Rb2MnF4 (space group I4/mmm) / r2SCAN+U / enthalpy of formation -3.01 eV per atom
Y$_{2}$PtZn (space group Fm$\bar{3}$m, no. 225) / DFT-r2SCAN / interband part of Im ε(ω) at a photon energy of 3 eV 7.3 / interband part of Im ε(ω) at a photon energy of 5 eV 8.8